We ran r2SCAN meta-GGA on Fe2Co4GaSi in P4/mmm and found that its volume is 11.1 Å³ per atom.